formula; symmetry; theory; max. longitudinal piezo coefficient e [C/m²]; maximum longitudinal piezoelectric strain constant [pC/N]; maximum shear piezoelectric coefficient d [pC/N]; magnitude of the hydrostatic piezoelectric coefficient dh [pC/N]; highest longitudinal piezoelectric coefficient g [mV m/N]; largest electromechanical coupling k_t² [%]
Fe2Ba3TeO9; P6_3mc, No. 186; r²SCAN+U and HSE06; 0.61; 4.6; 10.3; 3.1; 23.1; 1.0